* orthorhombic Y3Ge5: r2SCAN room-temperature resistivity 120.0 micro-ohm cm
* Br2 Cd1 Cl2 In2 [C2/m, no. 12]: r²SCAN+rVV10 distance to the convex hull 36 meV/atom, cohesive energy 2.75 eV/atom, ρ 4.48 g/cc
* YBiSe3 [R3m]: r²SCAN+rVV10 in-plane (ab) hole effective mass 1.1 m_e, hole effective mass along the c axis 0.56 m_e
* T′-phase Nd2CuO4: r2SCAN (remark: 4f levels left out) distance to the convex hull 0.0 meV/atom, ρ 7.22 g/cc, net magnetic moment excluding 4f moments 0.00 μB per formula unit; vs experiment: density = 7.3 g/cm³ (tetragonal)
* Sr2Y2AgAuSe6 [Amm2]: PET-OMAD-S (machine-learned potential) G_Hill 15.84 GPa, Young's modulus (Voigt–Reuss–Hill average) 42.87 GPa, highest phonon frequency at q = 0 for the cell used in the calculation 189.9 cm⁻¹, mixing energy relative to SrYAgSe3 and SrYAuSe3 in the Cmcm structure -0.282 meV/atom, isotropic Poisson ratio (VRH) 0.353, v_L (polycrystal) 3.303 km s⁻¹
* Fe2 Ni5 Pd4 Pt1 [Pm, no. 6], (001)-plane biaxial strain: +2.25%: SCAN N(E) within ~0.4 eV of E_F 0.753 states/eV per atom, spin polarisation in the vicinity of the Fermi level -61.66 %, maximum local spin moment 3.333 Bohr magnetons
* CsK2CeBr8 [P2/m]: r²SCAN+rVV10 reflectance trough wavelength 470 nm, dip reflectance 7 %
* Ge1 Ir1 La1 [P2_13, no. 198]: r2SCAN real part ε_1 of the complex permittivity for 633 nm light 3.9, imaginary relative permittivity (2nk) at 633 nm 20
* Ir1 Na1 Ni1 O4 [Imma, no. 74]: r²SCAN+U Bader partial charge averaged over Na sites 0.88 e, Bader partial charge averaged over Ni sites 1.34 e, Bader partial charge averaged over Ir sites 1.98 e, Bader partial charge averaged over O sites -1.05 e
* Bi1 C2 Na1 O6 [Pmc2_1, no. 26]: rev-vdW-DF2 magnetic moment 0.00 μB/atom
* Cs2 K1 Lu1 Sb2 [Ibam, no. 72]: r²SCAN+rVV10 magnitude of e²qQ/h at the K site 4.04 MHz, highest pure quadrupole resonance frequency of potassium 2.06 MHz, main component V_zz of the EFG tensor at Lu -9.61 ×10²¹ V/m², EFG asymmetry parameter η at the Lu site 0.01, magnitude of e²qQ/h at the Lu site 811 MHz, highest pure quadrupole resonance frequency of lutetium 174 MHz
* O6 Pb2 Sb1 Sc1 [C2/c, no. 15]: r²SCAN shifted to the HSE06 gap with spin–orbit coupling refractive index n (λ → ∞) 2.33, ion-clamped dielectric constant 5.41, n at 589 nm 2.42, long-wavelength Δn 0.011, double refraction for 589 nm light 0.013, Abbe coefficient 19
* 1T-TiS2: HSE06 with spin–orbit coupling S (undoped, τ ∝ 1/DOS, 300 K) 882 uV/K, S (undoped, τ ∝ 1/DOS, 600 K) 434 uV/K, S (undoped, τ ∝ 1/DOS, 900 K) 287 uV/K
* Br6 Eu1 Rb4 [R-3c, no. 167]: r²SCAN+rVV10 bromine 4p band centre (filled states only, valence band top at zero) -4.48 eV
* Be1 Hg4 In2 Te8 [I-4m2, no. 119]: r²SCAN+rVV10 incompressibility 38 GPa
* filled skutterudite LaOs4As12, As_Os^{0} defect, 34-site supercell, all Δμ = 0 relative to the elemental phases: optB88-vdW (remark: doubtful: it includes the strain energy of another functional's geometry) defect formation energy 2.24 eV
* Ag2 La2 O2 S1 Se1 [P4mm, no. 99]: r2SCAN gravimetric heat capacity at constant volume (298 K) 0.287 J/g·K
* Ge1 La1 Li1 [P6_3mc, no. 186]: r2SCAN cell volume per atom 23.6 Å³ per atom
* Cu3 Ga2 O18 Se6 [P2_1/c, no. 14]: HSE06 magnitude of the largest Cu magnetic moment within atomic spheres 0.77 Bohr magnetons, magnitude of the largest O magnetic moment within atomic spheres 0.11 Bohr magnetons
* Ba2 Bi4 Mg2 Sc1 [C2/m, no. 12]: r²SCAN+rVV10 G 21.2 GPa, tensile modulus 53.6 GPa, ν 0.27, ρ 6.86 g/cc, B 37.6 GPa, universal anisotropy index A^U 0.96
* C12H22N6O10 [P-1, no. 2]: r²SCAN+rVV10 shifted to the HSE06 gap refractive index n (λ → ∞) 1.65, ion-clamped dielectric constant 2.71, n at 589 nm 1.67, long-wavelength Δn 0.223, double refraction for 589 nm light 0.242, Abbe coefficient 39
* Ca6 Pd5 Zn1 [Immm, no. 71]: r2SCAN volume-normalised absorption cross-section of a small spherical particle in water over 400–700 nm 40 μm²/μm³, volume-normalised absorption cross-section of a small spherical particle in water over 700–1350 nm 3.6 μm²/μm³
* ScFeIn2 [Cmcm]: r²SCAN with spin–orbit coupling spin magnetization 0.31 T
* FeOsTe4 [P2/m]: r2SCAN calculated band gap E_g 0.55 eV
* double perovskite Ba2InNbO6, N_O defect: r²SCAN with HSE06 band edges (remark: further charges may be stable) E(+2/+3) - E_VBM 0.85 eV, E_CBM - E(+2/+3) 4.27 eV, E(0/+2) - E_VBM 1.50 eV, E_CBM - E(0/+2) 3.62 eV, E(−1/0) - E_VBM 1.81 eV, E_CBM - E(−1/0) 3.31 eV
* At3 Fr1 Li2 [Cmcm, no. 63]: r²SCAN+rVV10 At 6p PDOS per atom integrated over occupied states 5.7, astatine 6p band centre (filled states only, valence band top at zero) -1.12 eV
* ZrVPd6 [P4/mmm]: r2SCAN main component V_zz of the EFG tensor at Zr -0.08 ×10²¹ V/m², EFG asymmetry parameter η at the Zr site 0.00, magnitude of e²qQ/h at the Zr site 0.346 MHz, highest pure quadrupole resonance frequency of zirconium 0.104 MHz, main component V_zz of the EFG tensor at V 0.26 ×10²¹ V/m², EFG asymmetry parameter η at the V site 0.00
* C6H6N4S4 [C2/c]: r²SCAN+rVV10 B/G 1.70, longitudinal wave speed c_L 3.51 km s⁻¹, transverse sound velocity 2.02 km s⁻¹, average elastic wave velocity v_m 2.24 km s⁻¹, Debye temperature T_D 288 K, κ_L,min 0.79 W/mK
* As2 Ga1 K7 [Immm, no. 71]: r2SCAN ρ 1.53 g/cc
* FePt2Zn [Pmmm]: r2SCAN magnetic moment 0.95 μB/atom
* Cd1 Cl6 K1 Pa1 [P-31c, no. 163]: r²SCAN+rVV10 Bader partial charge averaged over K sites 0.86 e, Bader partial charge averaged over Cd sites 0.85 e, Bader partial charge averaged over Pa sites 2.44 e, Bader partial charge averaged over Cl sites -0.69 e
* Ag1 Br6 K1 Mo1 [C2/c, no. 15]: r²SCAN+U+rVV10 distance to the convex hull 59 meV/atom, ρ 4.14 g/cc